Calculated properties

| formula | symmetry | theory | mean Li half-cell voltage on discharge to 0.05 V [V] | Li storage capacity down to 0.05 V [mAh/g] | volumetric change when discharged against lithium to a 0.05 V cut-off [%] |
|---|---|---|---|---|---|
| rhombohedral CuCrS2 (copper chromium disulfide) | #160 | DFT (r2SCAN) | 1.33 | 671 | 91 |
| Cu2Sc3S3 | I4/mmm | DFT (r2SCAN) | 0.34 | 449 | 69 |